Simulation summary

| formula | space group | method | remark | result |
|---|---|---|---|---|
| tetragonal Fe6InGe | P4/mmm | GGA-PBEsol | another spin order may be lower | net moment per formula unit 13.58 μB |
| orthorhombic GdAuAl2 | Cmcm | r²SCAN | - | net magnetic moment 0.00 μB/formula unit |
| CuAlF5 | Immm | GGA-PBEsol | other calculations of this phase find no net moment | net magnetic moment 1.00 μB per formula unit |
| NaSbO3 | Fd-3m | GGA-PBEsol | - | total spin moment 0.00 μB/formula unit |
| orthorhombic Cr4B | Pmmm | r²SCAN | - | net magnetic moment 0.55 μB per formula unit |
| tetragonal ZrCuGe2 | P4/nmm | r²SCAN | - | net moment per formula unit 0.00 μB |
| B2 iron rhodium | Pm-3m | GGA-PBE | - | magnetic moment 4.26 μB per formula unit |
| orthorhombic HfSi6 | Cmcm | r²SCAN | - | total magnetization 0.00 μB per formula unit |
| rhombohedral iron(III) oxide-hydroxide | R3m | r2SCAN+U+rVV10 | - | total magnetization 0.00 μB per formula unit |
| rhombohedral Cs2CaNb6Cl18 | R-3 | r2SCAN+rVV10 | - | total magnetization 0.00 μB per formula unit |
| orthorhombic LiMnBiO | Pmma | BEEF-vdW | - | magnetic moment 0.00 μB/formula unit |
| monoclinic Cs4Sb2O5 | Cm | HSE06+D3 | - | net magnetic moment 0.00 μB per formula unit |
| orthorhombic Sc3Se2S | Immm | r²SCAN | - | magnetic moment 0.00 μB per formula unit |
| orthorhombic Tm3ZnN | Pnma | r²SCAN | 4f moments left out | magnetic moment 0.00 μB per formula unit |
| rhombohedral Ni2Pt2H | R-3m | r²SCAN | the magnetic order is undecided | magnetic moment per formula unit 1.44 μB |
| cubic MnCu3Te4 | P-43m | HSE | other calculations of this phase find no net moment | net magnetic moment 2.61 μB/formula unit |
| BaCaMnTe3 | Cmcm | r2SCAN+rVV10 | - | net magnetic moment 0.00 μB per formula unit |
| Ni2AlO2(BO3) | Pbam | r2SCAN+U | - | total spin moment 0.00 μB/formula unit |
| tetragonal In3SbSe2 | I4/mmm | r2SCAN+rVV10 | - | magnetic moment per formula unit 0.00 μB |
| Mn4FeNi15 | P4/mmm | r²SCAN | - | net magnetic moment 27.56 μB/formula unit |
| tetragonal CrCu3 | I4/mmm | HSE | - | total spin moment per formula unit 0.00 μB |
| Ti3IrCo2 | P-3m1 | HSE | - | total spin moment per formula unit 2.63 μB |
| hexagonal RbNa2Zn3As3 | P63/mmc | r²SCAN | - | magnetic moment 0.00 μB/formula unit |
| rhombohedral Sb2RuFeO6 | R3 | GGA-PBEsol | another spin order may be lower | magnetic moment 3.79 μB per formula unit |